Computed values

formula & space group & system & theory & mixing energy [meV/atom] & interaction parameter [eV per shared site] & density [g/cm³] & volume above Vegard's law [%] \\
\hline
CuAl0.75Ga0.25Te2 & I-42d & random alloy & r2SCAN+rVV10 & 0.4 & 0.008 & 5.48 & 0.0 \\